Y3AlO6 (Cmc21), O vacancy, 8b (0.16 0.02 0.27), allowed μi giving the lowest defect E_form; r2SCAN with HSE06 band edges; formation energy E_f of the defect with charge -4 for a Fermi level at the top of the valence band 25.49 eV
B1 ZnSe, mobile holes (h⁺); r2SCAN+SOC (remark: The undoped crystal's own electrons and holes change the coefficient by 10 μV/K or more up to 10²¹ per cm³ at 300 K, up to 10²¹ at 600 K and up to 10²¹ at 900 K, and the second set's often at heavier doping and lower temperature too. Those values hang on the overlap, and on giving electrons and holes the same relaxation time. r2SCAN can close a real gap. HSE06 gives these bands no gap); maximum power factor per unit relaxation time (PF/τ) at 300 K 40 ×10¹⁰ W/(m K² s); maximum power factor per unit relaxation time (PF/τ) at 600 K 77 ×10¹⁰ W/(m K² s); maximum power factor per unit relaxation time (PF/τ) at 900 K 90 ×10¹⁰ W/(m K² s)
MgZn2Be2Te5 (P-4m2); r2SCAN+rVV10; density ρ 5.05 g/cm³; ΔE vs. competing phases 31 meV atom⁻¹; E_coh per atom 3.12 eV atom⁻¹
AuInSe2 (I-42m); r2SCAN+rVV10; centre of gravity of the occupied Se 4p states with respect to the top of the valence band -2.46 eV